Simulation summary

Formula & Space group & Theory & Remark & Result \\
\hline
AgBi6O4(PO4)4 & P-1 & r2SCAN shifted to the HSE06 gap & - & calculated E_onset − E_g 0.13 eV; direct optical absorption onset E_onset at 10 μm⁻¹ 5.37 eV; optical absorption coefficient for vertical transitions at a wavelength of 589 nm 5.1 per μm; photovoltaic efficiency limit of a 0.5 μm film from direct optical transitions 21.5 % \\
CuTeF₆ & P1̄ & r2SCAN & has imaginary modes & lowest phonon frequency ω_min (imaginary shown as negative) -319 cm⁻¹; phonon cutoff frequency 548 cm⁻¹; frequency of the highest longitudinal optical (LO) mode at the Γ point 530 cm⁻¹ \\
ZnLa₃ & Immm & r2SCAN & - & imaginary dielectric function ε_2 (interband only) at 0.5 eV 78; imaginary dielectric function ε_2 (interband only) at 0.75 eV 49; imaginary dielectric function ε_2 (interband only) at 1 eV 36; imaginary dielectric function ε_2 (interband only) at 1.25 eV 34; imaginary dielectric function ε_2 (interband only) at 1.5 eV 37; imaginary dielectric function ε_2 (interband only) at 2 eV 24 \\
TcAcSrN₄ & P2₁/m & r2SCAN & - & EFG V_zz (Tc) -5.80 ×10²¹ V/m²; EFG asymmetry (Tc) 0.30; absolute value of eQV_zz/h at the technetium nucleus 18.1 MHz; maximum technetium nuclear quadrupole resonance (NQR) frequency 2.99 MHz \\